Calculations on HgGeO3 [R-3c] with TM yield a unit cell volume (hexagonal axes, Z = 6) of 325.1 Å³.